Calculated properties

DFT (r2SCAN) predicts that Ni2PtSn [P4/mmm] has a convex hull distance ΔE_hull of 41 meV per atom, a cohesive energy of 4.82 eV atom⁻¹, an electronic DOS g(EF) of 0.36 per eV per atom, a bare electronic specific heat coefficient γ of 3.40 mJ/(mol K²), a mass density of 12.91 g/cc and a DFT+SOC formation energy of -0.251 eV atom⁻¹.
harmonic phonons in HSE06 (as a correction to r2SCAN's) gives BiGaO3 [Pcca] a S_vib (298 K, HSE06) of 118.5 J/(mol K), a harmonic vibrational specific heat Cv at T = 298 K calculated with HSE06 of 99.0 J/(mol K), a high-to-low edge ratio of the lowest-lying vibrational band gap with the HSE06 hybrid functional (1 for a gapless spectrum) of 1.07, a HSE06 highest zone-center phonon frequency without the non-analytical correction of 750 1/cm, a HSE06 imaginary soft-mode frequency (most negative value, 0 if none) of 0 1/cm and a lowest zone-center optical phonon frequency (HSE06, imaginary shown as negative) of 13 1/cm.
DFT (r2SCAN) gives Sr2Mg3Cu2 [C2/m] a convex hull distance ΔE_hull of 45 meV per atom, a cohesive energy of 2.42 eV atom⁻¹, an electronic DOS g(EF) of 0.49 per eV per atom, a bare electronic specific heat coefficient γ of 8.05 mJ/(mol K²) and a mass density of 3.50 g/cc.
r2SCAN, harmonic, at constant volume predicts that LaScTeO6 [P-31c, no. 163] has a r²SCAN-calculated harmonic lattice heat capacity Cv at 298 K of 169.2 J/(mol K).
PBEsol+DMFT predicts that tetragonal rutile VO2 has an electronic specific-heat coefficient γ of 21.348 mJ/(mol K²).
PBEsol+DMFT gives Y6Ni2Li3CuAl6 [P-6, no. 174] an electronic specific-heat coefficient γ of 40.36 mJ/(mol K²).
PBEsol+DMFT gives NiCuN [P4/nmm, no. 129] (under 12 GPa) an electronic specific-heat coefficient γ of 4.203 mJ/(mol K²).
DFT (r2SCAN) predicts that Fe5Co3 [R-3m, no. 166] has a convex hull distance ΔE_hull of 2 meV per atom, a cohesive energy of 4.87 eV atom⁻¹, an electronic DOS g(EF) of 0.24 per eV per atom, a bare electronic specific heat coefficient γ of 4.56 mJ/(mol K²) and a mass density of 8.31 g/cc.
DFT (r2SCAN) gives Ca2IrCu2 [C2/c, no. 15] a convex hull distance ΔE_hull of 66 meV per atom, a cohesive energy of 4.04 eV atom⁻¹, an electronic DOS g(EF) of 0.39 per eV per atom, a bare electronic specific heat coefficient γ of 4.60 mJ/(mol K²), a mass density of 6.88 g/cc and a DFT+SOC formation energy of -0.214 eV atom⁻¹.
DFT (r2SCAN) predicts that CaCrNb2N4 [Cmcm, no. 63] has a convex hull distance ΔE_hull of 117 meV per atom, a cohesive energy of 5.83 eV atom⁻¹, an electronic DOS g(EF) of 0.28 per eV per atom, a bare electronic specific heat coefficient γ of 5.28 mJ/(mol K²) and a mass density of 6.06 g/cc.
DFT (r2SCAN) gives TaPt2Zn [P4/mmm, no. 123] a convex hull distance ΔE_hull of 0.0 meV per atom, a cohesive energy of 5.89 eV atom⁻¹, an electronic DOS g(EF) of 0.32 per eV per atom, a bare electronic specific heat coefficient γ of 3.04 mJ/(mol K²), a mass density of 17.43 g/cc and a DFT+SOC formation energy of -0.676 eV atom⁻¹.
DFT (r2SCAN) predicts that RhPd3Pt4 [Immm, no. 71] has a convex hull distance ΔE_hull of 64 meV per atom, a cohesive energy of 5.03 eV atom⁻¹, an electronic DOS g(EF) of 1.18 per eV per atom, a bare electronic specific heat coefficient γ of 22.32 mJ/(mol K²), a mass density of 16.5 g/cc and a DFT+SOC formation energy of 0.030 eV atom⁻¹.